Calculated properties

[r²SCAN] Zr2MoTc3 (No. 194): G-modulus = 25 GPa, E = 72 GPa
[mBJ] BaSrLaTaO6 (No. 8), +3% [001] uniaxial strain, lateral dimensions fixed: calculated bandgap energy = 4.90 eV
[r2SCAN+rVV10] CsZnScS3 (No. 63): energy spacing of the two uppermost valence bands = 0.01 eV
[r2SCAN + spin-orbit coupling] SrCu2SiSe4 (No. 23), negative charge carriers (e⁻) (remark: The undoped crystal's own electrons and holes change the coefficient by 10 μV/K or more up to 10¹⁸ per cm³ at 900 K, and the second set's often at heavier doping and lower temperature too. Those values hang on the gap, and on giving electrons and holes the same relaxation time. r2SCAN usually makes a gap too narrow. HSE06 gives these bands a gap of 1.31 eV): peak thermoelectric power factor per relaxation time at 300 K = 3.3 ×10¹⁰ W/(m K² s), peak thermoelectric power factor per relaxation time at 600 K = 18 ×10¹⁰ W/(m K² s), peak thermoelectric power factor per relaxation time at 900 K = 35 ×10¹⁰ W/(m K² s)
[r²SCAN] LaF3 (No. 194): electron effective mass in the ab plane = 32 m_e
[GGA-PBEsol] Zn3Ir (No. 139): lowest Γ-point phonon frequency excluding acoustic modes (imaginary reported as negative) = 97.75 cm⁻¹
[r²SCAN] Cu2NiSe3 (Cc): volume = 19.8 Å3/atom
[r²SCAN] Ba2Zr3O8 (No. 12): electron Fröhlich coupling constant = 4.03, polaronic binding energy of a conduction electron = 280 meV, electron polaron effective mass = 4.6 m_e, effective LO phonon energy ħω_LO = 66 meV
[r2SCAN+U] Mn2UPuO8 (No. 65): magnitude of the Mn spin magnetic moment with spin-orbit coupling = 3.73 μB, magnitude of the U spin magnetic moment with spin-orbit coupling = 0.20 μB, magnitude of the Pu spin magnetic moment with spin-orbit coupling = 2.66 μB, spin contribution to the total magnetic moment with SOC = 11.85 μB per formula unit
[SevenNet-l3i5 (machine-learned potential)] ε-Co3N, ε_biax = -1.5% in the (11-20) plane: volume = 9.8 Å3/atom
[AM05] Ta2IrCo3Ni2 (No. 65): near-Fermi-level density of states (DOS, window half-width ≈ 0.2 eV) = 0.680 states/eV per atom, near-EF spin polarization = -46.39 %, maximum local spin moment = 0.452 μB
[r²SCAN] SrCa2Pd (No. 62): CIELAB lightness = 83, a* = -2, CIE 1976 b* coordinate = 16, chroma (C*ab) = 16
[r²SCAN] LaAuTl2 (No. 139): formation enthalpy = -0.55 eV/atom
[r2SCAN+U+rVV10] Ni2SiO6 (No. 162): calculated Eg^dir = 0.48 eV
[r²SCAN] Ca4MgZn3 (R-3m): stiffness coefficient c11 = 64.7 GPa, stiffness coefficient c12 = 22.2 GPa, stiffness coefficient c13 = 12.5 GPa, stiffness coefficient c33 = 74.7 GPa, stiffness coefficient c44 = 18.9 GPa, stiffness coefficient c14 = -8.1 GPa
[r²SCAN] NiV2S4 (No. 227): volume = 16.7 Å3/atom
[r²SCAN] Tl2ThTeO6 (No. 225): calculated Eg^dir = 2.72 eV, calculated electronic band gap Eg with SOC included = 2.69 eV
[r²SCAN] Y2AgGa3 (No. 8): Vzz(Ag) = 7.46 ×10²¹ V/m², EFG asymmetry parameter η at the Ag site = 0.24
[r²SCAN] RhInGa2 (No. 63): CIELAB lightness = 77, a* = 3, CIE 1976 b* coordinate = -2, chroma (C*ab) = 3
[BEEF-vdW] Y3SbS2 (Immm) (remark: doubtful: it includes the strain energy of another functional's geometry): formation enthalpy = -1.69 eV/atom
[r²SCAN] Y8ZnAl2 (No. 2), Sr_Y (next to 2 Al, 10 Y and 1 Zn), 1-in-24 replacement: near-Fermi-level density of states (DOS, window half-width ≈ 0.4 eV) = 0.960 states/eV per atom
[PET-OMat-S (machine-learned potential)] Nb2PtCu (I4/mmm) (remark: without LO-TO splitting): highest phonon wavenumber at q = 0 (without LO–TO splitting) = 233 cm⁻¹
[GGA-PBEsol] NbCu5 (No. 216) (remark: doubtful): room-temperature resistivity = 65.8 μΩ cm
[r²SCAN] V2Ni6Pt (No. 12): V 3d electron count per atom (filled states) = 3.9, occupied V 3d band center relative to the Fermi level = -2.47 eV, Ni 3d electron count per atom (filled states) = 8.8, occupied Ni 3d band center relative to the Fermi level = -2.04 eV, Pt 5d electron count per atom (filled states) = 8.9, occupied Pt 5d band center relative to the Fermi level = -4.44 eV